Formula	Space group	System	Method	Calculated bandgap energy [eV]	experimental value
cubic GdLiPtSn	F-43m, no. 216	-	HSE06	1.0	-
tetragonal AgCuIn4Ni6	I4/mmm, no. 139	-	HSE06	0.0	-
Al3As2Sb	P31m	on the lattice of Ga3As2Sb	HSE06	1.6	-
MgCdZnSe3	P3m1	-	HSE06	2.0	-
monoclinic Cl2O2Pb2Sr	C2/m, no. 12	-	HSE06	3.4	-
tetragonal Ca2HfO6Ti	I4/m, no. 87	+2.4% [100] uniaxial strain	QSGW	5.8	-
orthorhombic K2P3	Fmmm, no. 69	-	HSE06	1.3	-
CdIn2HfO6	R3	on the lattice of CdIn2GeO6	r2SCAN	2.8	-
monoclinic molybdenum tetrasulfide	Pm, no. 6	-	HSE06	2.1	MoS4 (amorphous): optical gap = 1.55 eV (film, S/Mo ratio approximately 4, pulsed laser deposited, Tauc plot)
hexagonal AgCsK4P2	P63/mmc, no. 194	-	HSE06	1.2	-
ZnIn3PTe4	P1	-	HSEsol	1.5	-
C4H4O3N2	P-1	-	HSE06	3.6	-